| Crystal | Symmetry | Functional | Remark | Result |
|---|---|---|---|---|
| KInS₂ | #166 | DFT (PBE) | - | unit cell volume (hexagonal axes) 298.2 Å³; number of formula units Z 3 |
| CsSnPBr6 | P312 | SCAN | - | unit cell volume (Z = 1) 362.5 Å³ |
| Hf2S2SeTe | P3m1 | r2SCAN+rVV10 | - | unit cell volume 149.9 Å³; number of formula units Z 1 |
| TiPtSSe₃ | #156 | rVV10 | - | unit cell volume (6 atoms) 130.3 Å³ |
| BaPd2Cd | Pmmn | PET-OMat-S (machine-learned potential) | - | unit cell volume 211.9 Å³; number of atoms in the cell 8 |
| Ga₇P₆Sb | #160 | DFT (PBEsol) | - | unit cell volume (hexagonal axes, 42 atoms) 890.4 Å³ |
| Sc₃Ru₃BP₂ | #189 | SevenNet-0 (machine-learned potential) | - | unit cell volume 127.2 Å³; number of formula units Z 1 |
| Hf₃Sn | #221 | vdW-DF-C09 | - | unit cell volume (Z = 1) 84.65 Å³ |
| half-Heusler ZrNiGe | F-43m | PET-OMat-S (machine-learned potential) | - | unit cell volume (12 atoms) 203.1 Å³; volume per atom 16.93 Å³ |
| LiP2 | C2/m | r2SCAN meta-GGA | - | unit cell volume (Z = 4) 220.0 Å³ |
| WO₂ (tungsten dioxide) | #136 | r2SCAN+U | - | unit cell volume (6 atoms) 70.08 Å³ |
| Rb2KCdF5 | Immm | r2SCAN meta-GGA | - | unit cell volume 358.4 Å³; number of atoms in the cell 18 |
| Cs₃LiPu₂Br₉ | #164 | r2SCAN+U | - | unit cell volume 562.4 Å³; number of atoms in the cell 15 |
| ScZrP₂ | #166 | optB88-vdW | - | unit cell volume (hexagonal axes, Z = 3) 224.1 Å³ |
| CSe₂ (carbon diselenide) | #64 | r2SCAN+rVV10 | - | unit cell volume 339.2 Å³; number of atoms in the cell 12; volume per atom 28.26 Å³ |
| rock-salt nickel oxide | - | MS2 | not the ground state; doubtful | unit cell volume 73.49 Å³; number of formula units Z 4 |